Calculated properties

crystal, symmetry, method, cell volume V (24 atoms) [Å³]
Li4ZrTiO6, "C2, no. 5", DFT-PBEsol, 221.7